Computed values

| Crystal | Space group | Theory | Mixing energy relative to ScSeCl and ScTeCl in the Pmmn structure [meV per atom] |
|---|---|---|---|
| orthorhombic Cl4 Sc4 Se1 Te3 | Fmm2, orthorhombic | rev-vdW-DF2 | 9.467 |